Computed values

At the r²SCAN level, Mg2Pd6Au (P42/mnm, #136) shows a unit-cell volume of 278.3 Å³ and a number of formula units Z of 2.